Calculated properties

Compound; Symmetry; Method; Remark; Result
Ti2FeAl; P4/mmm; DFT-r2SCAN; -; net moment 0.39 μB/formula unit
YMn4C3; P4/mmm; DFT-r2SCAN; -; net moment per formula unit 7.69 μB
TlMnCl3; Pnma; DFT-r2SCAN; other calculations of this phase find no net moment; net magnetic moment 5.0 μB per formula unit
InAsO4; Cmcm; DFT-r2SCAN; -; net magnetic moment 0.00 μB per formula unit
Zn3O2S; Pmc21; r2SCAN+rVV10; -; magnetic moment 0.00 μB/formula unit
Heusler Pd2HfAl; Fm-3m; DFT-r2SCAN; -; net moment m per formula unit 0.00 Bohr magnetons
U3As4; I-43d; DFT-HSE06; -; magnetic moment per formula unit 6.00 μB
LaAlO3; P21/m; DFT-r2SCAN; -; net moment 0.00 μB/formula unit
KVOTe; Pmm2; DFT (LDA); another spin order may be lower; net magnetic moment 2.34 μB per formula unit
Mn3Ag2Al5; P4/mmm; DFT (LDA); another spin order may be lower; magnetic moment 6.34 μB per formula unit
CaF2; Fm-3m; r2SCAN+rVV10; -; net moment per formula unit 0.00 μB
MnAl2; P4/mmm; DFT-r2SCAN; -; net moment 0.00 μB/formula unit
L10 CoPt; P4/mmm; mBEEF; -; net magnetic moment 2.36 μB per formula unit
Ti3NbRu3Co; Amm2; vdW-DF-cx; another spin order may be lower; magnetic moment 1.29 μB/formula unit
La2Pt; Pnma; DFT-r2SCAN; -; magnetic moment per formula unit 0.00 μB
KNaMnF4; Amm2; PBEsol+U; -; net magnetic moment 0.00 μB/formula unit